Compound  Symmetry  System  Functional  Remark  ΔE_sub [eV]
HfCuZn  P31m  indium substituting for zinc, 1 out of 9  SCAN+rVV10  doubtful: it includes the strain energy of another functional's geometry  0.1
MgTiZn  P4/nmm  In substituting for Mg, 1 in 8  BEEF-vdW  doubtful: it includes the strain energy of another functional's geometry  0.1
CaCu2O3  Pmmn  Ag substituting for Cu, 1 in 16  PET-OMAD-S (machine-learned potential)  -  1.1
InGa2AlP4  I-4  Cd substituting for Al, 1 in 4  PET-OMAD-S (machine-learned potential)  -  1.6